UCu2Ca2S5 (C2/m); r2SCAN meta-GGA; unit cell volume 412.8 Å³; number of formula units Z 2; volume per atom 20.64 Å³
Ta6CP5 (Amm2); r2SCAN meta-GGA; conventional cell volume 403.9 Å³; number of formula units Z 2
Ni2Se (Cmcm); r2SCAN+rVV10; unit cell volume (Z = 4) 184.1 Å³
Hf2YKO6 (I-42m); GGA-PBEsol (remark: doubtful); unit-cell volume 260.0 Å³; number of atoms in the cell 20
La2YSi2 (P4/mbm); r2SCAN meta-GGA; conventional cell volume (Z = 2) 270.7 Å³; volume per atom 27.07 Å³
LiCO2 (P21/c); GGA-PBEsol; volume of the conventional unit cell (16 atoms) 149.2 Å³
strontium hafnate (R-3); DFT-LDA; unit cell volume (hexagonal axes) 424.3 Å³; number of formula units Z 6
Hg3MgTe4 (P-43m); HSEsol; unit cell volume 269.6 Å³; number of atoms in the cell 8
Sn2Ag2Ba (I4/mmm); GGA-PBE; unit cell volume (10 atoms) 276.6 Å³; volume per atom 27.66 Å³
Pd15Ir4Ti13N6 (Pm-3m); GGA-PBEsol; unit-cell volume (38 atoms) 494.8 Å³
V2Mg4O7 (Cmce); PBE+U; unit cell volume (52 atoms) 556.9 Å³; volume per atom 10.71 Å³
GaInHgSe4 (I-4); r2SCAN+rVV10; unit cell volume 383.2 Å³; number of atoms in the cell 14
gold (Fm-3m); revPBE+D3; unit cell volume (4 atoms) 67.80 Å³
Tl2NiGeO5 (P1); r2SCAN+U; conventional cell volume 395.6 Å³; number of formula units Z 3; volume per atom 14.65 Å³
InSc3N4 (P4/mmm); PET-OMat-S (machine-learned potential); volume of the conventional unit cell 95.42 Å³; number of formula units Z 1; volume per atom 11.93 Å³
titanium dioxide-B; SevenNet-0 (machine-learned potential); unit cell volume 293.3 Å³; number of atoms in the cell 24; volume per atom 12.22 Å³
Ge3Si5 (Fmm2); r2SCAN meta-GGA; unit cell volume (32 atoms) 672.1 Å³; volume per atom 21.00 Å³
NiPd3Ge2Si2 (Pm); PET-OMat-S (machine-learned potential); unit cell volume (8 atoms) 121.3 Å³
Mn2SrSiGe (Cmcm); HSE06 hybrid DFT; volume of the unit cell (20 atoms) 418.3 Å³
ZnCu2Ni (P4/mmm); optB86b-vdW; unit cell volume (4 atoms) 46.96 Å³
Ga4BaO7 (Pm); r2SCAN meta-GGA; unit cell volume 311.0 Å³; number of atoms in the cell 24; volume per atom 12.96 Å³
Ca2NiPt3 (R-3m); r2SCAN meta-GGA; unit cell volume (hexagonal axes) 318.2 Å³; number of atoms in the cell 18
Ge2V2O5 (P-3m1); rev-vdW-DF2; conventional cell volume 107.8 Å³; number of atoms in the cell 9
Cs3Se2S (P-62m); r2SCAN+rVV10; volume of the unit cell 500.3 Å³; number of formula units Z 2; volume per atom 41.69 Å³